Calculated properties

| Compound | Theory | Remark | Result |
|---|---|---|---|
| I-42d MgSiAs2(001) on a F-43m CuBr(100) substrate, coincidence cell 2 | HSE06 hybrid DFT | not checked against measurements | valence band discontinuity ΔEv (positive if higher in the film) -0.58 eV; conduction band discontinuity ΔEc (positive if higher in the film) -1.01 eV |
| F-43m InSb(110) on a Pna21 CdP2(010) substrate | r²SCAN+rVV10 with HSE06 band edges | - | valence band discontinuity ΔEv (positive if higher in the film) 0.0411 eV; conduction band discontinuity ΔEc (positive if higher in the film) -1.99 eV |
| Fm-3m MgSe(100) on a Fm-3m Li3Sb(110) substrate | r²SCAN+rVV10 with HSE06 band edges | - | valence band discontinuity ΔEv (positive if higher in the film) -1.63 eV; conduction band discontinuity ΔEc (positive if higher in the film) -0.126 eV |
| F-43m CdSe(110) on a F-43m CdS(110) substrate | r²SCAN+rVV10 with HSE06 band edges | - | valence band discontinuity ΔEv (positive if higher in the film) 0.611 eV |
| Fm-3m BaO(100) on a P4/nmm BaHCl(001) substrate | r²SCAN+rVV10 with HSE06 band edges | - | valence band discontinuity ΔEv (positive if higher in the film) 2.21 eV; conduction band discontinuity ΔEc (positive if higher in the film) 1.00 eV |
| Pnma NdGaO3(100) on a Fm-3m CaF2(110) substrate | r²SCAN+rVV10 with HSE06 band edges | 4f levels left out | valence band discontinuity ΔEv (positive if higher in the film) 2.32 eV; conduction band discontinuity ΔEc (positive if higher in the film) -1.50 eV |
| I4/mmm Bi2O2Te(101) on a R-3m RbHoS2(11-20) substrate | r²SCAN+rVV10 with HSE06 band edges | 4f levels left out | valence band discontinuity ΔEv (positive if higher in the film) 0.66 eV |
| I-42d AgGaTe2(103) on an I-42d CuInTe2(103) substrate, coincidence cell 2 | r²SCAN+rVV10 | not checked against measurements | valence band discontinuity ΔEv (positive if higher in the film) -0.28 eV; conduction band discontinuity ΔEc (positive if higher in the film) 0.05 eV |
| P-4m2 CdZnTe2(100) [zincblende (110)] on a Pnma BaH2(001) substrate | r²SCAN+rVV10 with HSE06 band edges | - | valence band discontinuity ΔEv (positive if higher in the film) 1.38 eV; conduction band discontinuity ΔEc (positive if higher in the film) -0.97 eV |
| F-43m ZnS(110) on I-42d CuGaSe2(110) | r²SCAN+rVV10 | - | valence band discontinuity ΔEv (positive if higher in the film) -1.39 eV |
| Fm-3m KI(100) on P4/nmm SnO(001) | r²SCAN+rVV10 with HSE06 band edges | - | valence band discontinuity ΔEv (positive if higher in the film) -1.65 eV; conduction band discontinuity ΔEc (positive if higher in the film) 2.82 eV |